Within rVV10, Ti2MnSe3S3 (Cm) (remark: another spin order may be lower) is found to have a magnetic moment of 2.85 μB per formula unit.